rhombohedral MgPt₃O₈ (R-3m) was studied in r2SCAN+rVV10, where its solar-weighted absorptance of an optically thick sample equals 78 %, its fraction of daylight transmitted by a 10-nm-thick film equals 77 %, its width of the photon-energy range with hyperbolic dispersion equals 0.00 eV and its average interband ε₂ between 800 and 2500 nm equals 5.9.
Within r²SCAN, Bi2MoO6 (Cmce) is found to have a magnetic moment per atom of 0.0 μB per atom.
Within r2SCAN+rVV10, hexagonal FrAs₄O₆Cl (P6/mmm) is found to have an E_hull of 0.0 meV per atom, a density of 4.70 g cm⁻³ and a formation enthalpy with spin-orbit coupling of -1.477 eV/atom.
trigonal Ba₃Hf₂ZrO₉ (P-3m1) was studied in HSE06, where its enthalpy of formation equals -3.4 eV/atom.
monoclinic ZrTiCr₂Fe₂ (Cm) was studied in r²SCAN, where its 4d orbital population per Zr atom (occupied states) equals 3.2, its band center ε_4d − EF of occupied Zr states equals -1.94 eV, its 3d orbital population per Ti atom (occupied states) equals 2.8, its band center ε_3d − EF of occupied Ti states equals -1.68 eV, its 3d orbital population per Cr atom (occupied states) equals 5.2 and its band center ε_3d − EF of occupied Cr states equals -1.88 eV.
Within r²SCAN, orthorhombic GeB₂S₄ (Cccm) is found to have an E_hull of 125 meV per atom, an E_coh of 4.33 eV/atom and a density of 3.10 g cm⁻³.
Cr on Si's site in α-quartz SiO2 (P3221) was studied in HSE06, where its zero-phonon line for hole capture in charge state -1 equals 4.63 eV, its reorganization energy for hole capture by the q = -1 defect equals 1.41 eV, its mean phonon energy ħω for hole capture at q = -1 equals 102 meV, its crossing-point barrier for nonradiative multiphonon hole capture by the center in charge state -1 equals 1.83 eV, its peak emission energy Eem for hole capture at charge -1 (if radiative) equals 3.22 eV and its full width at half maximum of the emission band at 300 K for hole capture at charge -1 equals 0.91 eV.
Within r2SCAN with HSE06 band edges, Tm on Hg's site in HgZnS2 (Pmn21) (in the growth that favours it most) is found to have a formation energy E_f of the defect with charge +1 for a Fermi level at the top of the valence band of -0.13 eV, a formation energy E_f of the defect with charge 0 for a Fermi level at the top of the valence band of 1.35 eV and a formation energy E_f of the defect with charge -1 for a Fermi level at the top of the valence band of 3.60 eV.